Simulation summary

K9Hg5TlTe5 (P1) was studied in G0W0 from r2SCAN (with r2SCAN's spin-orbit coupling added), where its calculated lowest direct energy gap at the G0W0 level including spin–orbit interaction equals 2.08 eV and its calculated offset of the smallest direct gap above the band gap in G0W0 with SOC equals 0.18 eV.
Within G0W0 from r2SCAN (with r2SCAN's spin-orbit coupling added), monoclinic Ga$_{2}$TeSe (Cm, monoclinic) is found to have a calculated lowest direct energy gap at the G0W0 level including spin–orbit interaction of 1.52 eV and a calculated offset of the smallest direct gap above the band gap in G0W0 with SOC of 0.00 eV.
orthorhombic AlAsSe$_{3}$ (Cmc2$_{1}$, orthorhombic) was studied in G0W0 from r2SCAN (with r2SCAN's spin-orbit coupling added), where its calculated lowest direct energy gap at the G0W0 level including spin–orbit interaction equals 2.08 eV and its calculated offset of the smallest direct gap above the band gap in G0W0 with SOC equals 0.31 eV.
tetragonal MgCdZn$_{2}$Se$_{4}$ (I$\bar{4}$2m, tetragonal) was studied in G0W0 from r2SCAN (with r2SCAN's spin-orbit coupling added), where its calculated lowest direct energy gap at the G0W0 level including spin–orbit interaction equals 2.70 eV and its calculated offset of the smallest direct gap above the band gap in G0W0 with SOC equals 0.00 eV.
rhombohedral NaOCN (R3m, rhombohedral) was studied in G0W0 from r2SCAN, where its calculated lowest direct energy gap at the G0W0 level including spin–orbit interaction equals 8.48 eV and its calculated offset of the smallest direct gap above the band gap in G0W0 with SOC equals 0.20 eV.
monoclinic Zn$_{2}$Sn$_{2}$SbP$_{3}$ (C2, monoclinic) was studied in G0W0 from r2SCAN (with r2SCAN's spin-orbit coupling added), where its calculated lowest direct energy gap at the G0W0 level including spin–orbit interaction equals 1.02 eV and its calculated offset of the smallest direct gap above the band gap in G0W0 with SOC equals 0.00 eV.
monoclinic BaGe$_{2}$O$_{5}$ (C2/c, monoclinic) was studied in G0W0 from r2SCAN (with r2SCAN's spin-orbit coupling added), where its calculated lowest direct energy gap at the G0W0 level including spin–orbit interaction equals 6.08 eV and its calculated offset of the smallest direct gap above the band gap in G0W0 with SOC equals 0.00 eV.
rhombohedral Rb$_{2}$Na$_{4}$Ba$_{6}$Sr$_{3}$Te$_{12}$ (R3, rhombohedral) was studied in G0W0 from r2SCAN (with r2SCAN's spin-orbit coupling added), where its calculated lowest direct energy gap at the G0W0 level including spin–orbit interaction equals 3.59 eV and its calculated offset of the smallest direct gap above the band gap in G0W0 with SOC equals 0.00 eV.
triclinic C$_{4}$H$_{2}$ON$_{3}$ClF$_{6}$ (P$\bar{1}$, triclinic) was studied in G0W0 from r2SCAN, where its calculated lowest direct energy gap at the G0W0 level including spin–orbit interaction equals 6.49 eV and its calculated offset of the smallest direct gap above the band gap in G0W0 with SOC equals 0.00 eV.
tetragonal KCaBi (P4/nmm, tetragonal) was studied in G0W0 from r2SCAN (with r2SCAN's spin-orbit coupling added), where its calculated lowest direct energy gap at the G0W0 level including spin–orbit interaction equals 1.52 eV and its calculated offset of the smallest direct gap above the band gap in G0W0 with SOC equals 0.00 eV.
Within G0W0 from r2SCAN (with r2SCAN's spin-orbit coupling added), tetragonal Sr$_{2}$MgHgP$_{2}$F$_{2}$ (P$\bar{4}$m2, tetragonal) is found to have a calculated lowest direct energy gap at the G0W0 level including spin–orbit interaction of 2.14 eV and a calculated offset of the smallest direct gap above the band gap in G0W0 with SOC of 0.00 eV.
Within G0W0 from r2SCAN (with r2SCAN's spin-orbit coupling added), rhombohedral ScInO$_{3}$ (R$\bar{3}$, rhombohedral) is found to have a calculated lowest direct energy gap at the G0W0 level including spin–orbit interaction of 5.47 eV and a calculated offset of the smallest direct gap above the band gap in G0W0 with SOC of 0.20 eV.
Within G0W0 from r2SCAN (with r2SCAN's spin-orbit coupling added), rhombohedral Mg$_{9}$Zn$_{2}$As$_{4}$Te$_{5}$ (R$\bar{3}$m, rhombohedral) is found to have a calculated lowest direct energy gap at the G0W0 level including spin–orbit interaction of 2.02 eV and a calculated offset of the smallest direct gap above the band gap in G0W0 with SOC of 0.72 eV.
Within G0W0 from r2SCAN (with r2SCAN's spin-orbit coupling added), cubic Cs$_{2}$Te (Fm$\bar{3}$m, cubic) is found to have a calculated lowest direct energy gap at the G0W0 level including spin–orbit interaction of 3.75 eV and a calculated offset of the smallest direct gap above the band gap in G0W0 with SOC of 0.42 eV.